1. C1 F2 La2 (No. 164): DFT-r2SCAN shear modulus of elasticity 48.9 GPa, modulus of elasticity in tension 126 GPa, Poisson's coefficient ν 0.29, D$_{calc}$ 5.97 g cm⁻³, bulk modulus (K) 101 GPa, universal elastic anisotropy index 0.06
2. Cu1 Fe1 O7 P2 (No. 1): r2SCAN+U calculated E$_{gap}$ 0.14 eV
3. ordered InAs$_{0.25}$P$_{0.75}$(100) surface (No. 38): DFT-r2SCAN surface energy σ 0.68 J/m^2
4. Ni$_{8}$Pt$_{2}$Sb (nickel platinum antimonide) (No. 12): DFT-r2SCAN Ni-3d N(E$_{F}$) per eV per Ni atom 1.30, Pt-5d N(E$_{F}$) per eV per Pt atom 0.69, Sb-5s N(E$_{F}$) per eV per Sb atom 0.077, Sb-5p N(E$_{F}$) per eV per Sb atom 0.27
5. CaIrVO$_{6}$ (calcium iridium vanadium oxide) (No. 15): DFT-r2SCAN slope of E$_{g}$ versus pressure -9.1 meV/GPa, calculated volume deformation potential of the band gap a$_{V}$ 1.01 eV, calculated derivative of the smallest direct gap with respect to ln V 0.74 eV, logarithmic derivative of the magnetic moment with respect to volume 0.13, bulk modulus (K) 111 GPa
6. post-titanite CaGe$_{2}$O$_{5}$, Cl replacing O, at (0.16, 0.06, 0), Wyckoff 4g, synthesis conditions most conducive to this defect: r2SCAN with HSE06 band edges (remark: further charges may be stable) E$_{f}$(q = -1, E$_{F}$ = E$_{VBM}$) 10.02 eV
7. Hf$_{2}$ZrPd$_{4}$P$_{4}$ (hafnium zirconium palladium phosphide) (No. 6): DFT-r2SCAN mean net atomic charge of Hf from Bader analysis 1.82 e, mean net atomic charge of Zr from Bader analysis 1.70 e, mean net atomic charge of Pd from Bader analysis -0.39 e, mean net atomic charge of P from Bader analysis -0.95 e
8. SrAl2S4 (Cccm), (010) surface, ending in half a plane of Sr over S, from the bulk band edges: DFT-HSE06 CBM depth below vacuum 0.12 eV
9. magnesium chloride/tungsten ditelluride vdW heterojunction: HSE06 with r2SCAN's spin-orbit shift calculated band gap of WTe$_{2}$ 1.14 eV, calculated band gap of MgCl$_{2}$ 7.44 eV
10. Fe$_{3}$NiIr$_{4}$ intermetallic (No. 139): DFT-r2SCAN absolute local spin moment on Ni including SOC 0.85 μB
11. N1 Sb2 Ti6 (No. 164), 121Sb Mössbauer spectrum: DFT-r2SCAN antimony isomer shift referenced to InSb 2.87 mm/s, antimony nuclear quadrupole coupling e²Qq -0.27 mm/s, principal component of the electric field gradient at the antimony site 0.61 ×10²¹ V/m², EFG asymmetry parameter η at the Sb site 0.00
12. Bi1 Ga1 In1 P1 (No. 156): HSE12s lowest zone-centre optic mode frequency (negative when imaginary) 41.33 cm^-1